Computed values

At the r2SCAN+rVV10 level, MgCdTe2 in Pm shows a CBM effective mass of 0.16 m0.

According to r2SCAN, orthorhombic MoRuB4 in No. 51 has an enthalpy of formation of -0.37 eV atom⁻¹.

According to r2SCAN, Sc6Rh5Au in Cmmm has a Drude plasma frequency of 4.85 eV, a root-mean-square Fermi velocity of 5.42 ×10⁵ m/s, a ρλ of 12.2 ×10⁻¹⁶ Ω m², a minimum plasma frequency of 4.33 eV, a largest intraband plasma frequency of 5.19 eV and a resistivity scaling figure of merit ρλ for the best axis of 11.0 ×10⁻¹⁶ Ω m².

At the HISS level, hexagonal WRh3 in No. 194 shows a calculated band gap Eg of 0.00 eV.

According to PBEsol+DMFT, a substitutional oxygen impurity at the nitrogen site (ON) (site 3 of 3) in rhombohedral Ti4CrN5 in No. 166 (with 6.67% oxygen) has a max. long-lived d moment (PM state) of 2.278 Bohr magnetons and a largest equal-time local magnetic moment of any d shell of 2.671 Bohr magnetons.

At the HSE06 level, orthorhombic gallium(II) oxide (GaO) in No. 44 (uniaxially strained by -1% along [010]) shows a calculated band gap Eg of 2.83 eV.

According to r2SCAN, La2WO6 in Pmn21 has an average phonon frequency of the La atoms of 134 1/cm, an average phonon frequency of the W atoms of 191 1/cm and an average phonon frequency of the O atoms of 415 1/cm.

According to r2SCAN+U, tetragonal Mg2VO4 in No. 141 has a single-crystal elastic constant C11 of 299 GPa, a single-crystal elastic constant C12 of 85.9 GPa, a single-crystal elastic constant C13 of 115 GPa, a single-crystal elastic constant C33 of 296 GPa, a single-crystal elastic constant C44 of 99.1 GPa and a single-crystal elastic constant C66 of 7.2 GPa.